DFT results

[a learned potential, quasi-harmonic to first order, at constant pressure, on a structure that the potential relaxed and DFT didn't] HoPd2Ge [Pnma]: heat capacity at constant pressure at 300 K by a learned potential = 98.0 J/(mol K)
[a learned potential, quasi-harmonic to first order, at constant pressure, on a structure that the potential relaxed and DFT didn't] Li4MoO5 [P-1]: heat capacity at constant pressure at 300 K by a learned potential = 192 J/(mol K)